Computed values

Ba4Sn3O10 (I4/mmm, No. 139) / r²SCAN shifted to the HSE06 gap / absorption threshold for vertical transitions at α = 1 μm⁻¹ 3.49 eV / calculated onset energy in excess of the band gap Eg 0.37 eV / absorption threshold for vertical transitions at α = 10 μm⁻¹ 5.39 eV / linear absorption coefficient (direct transitions, 589 nm) 0.00 per μm / photovoltaic efficiency limit of a 0.5 μm film from direct optical transitions 1.2 %
Ba4NiTa10O30 (C2, No. 5) / r²SCAN+U shifted to the HSE06 gap / absorption threshold for vertical transitions at α = 1 μm⁻¹ 4.33 eV / calculated onset energy in excess of the band gap Eg 0.40 eV / absorption threshold for vertical transitions at α = 10 μm⁻¹ 4.93 eV / linear absorption coefficient (direct transitions, 589 nm) 0.00 per μm / photovoltaic efficiency limit of a 0.5 μm film from direct optical transitions 0.0 %
CsTlSbF5 (Cmcm) / r²SCAN shifted to the HSE06 gap / absorption threshold for vertical transitions at α = 1 μm⁻¹ 5.36 eV / calculated onset energy in excess of the band gap Eg 0.01 eV / absorption threshold for vertical transitions at α = 10 μm⁻¹ 5.79 eV / linear absorption coefficient (direct transitions, 589 nm) 0.00 per μm / photovoltaic efficiency limit of a 0.5 μm film from direct optical transitions 0.0 %
K4Cu4OCl10 (C2/c) / r²SCAN shifted to the HSE06 gap / absorption threshold for vertical transitions at α = 1 μm⁻¹ 3.06 eV / calculated onset energy in excess of the band gap Eg 0.04 eV / absorption threshold for vertical transitions at α = 10 μm⁻¹ 3.35 eV / linear absorption coefficient (direct transitions, 589 nm) 0.00 per μm / photovoltaic efficiency limit of a 0.5 μm film from direct optical transitions 3.2 %